First-principles data

Compound & Space group & Functional & Result \\
\hline
K$_2$TeO$_3$ & P$\bar{3}$, No. 147 & r2SCAN+rVV10 & unit cell volume (Z = 2) 234.2 Å³ \\
AlN & P-6m2 & rVV10 & unit cell volume 51.47 Å³; number of atoms in the cell 4 \\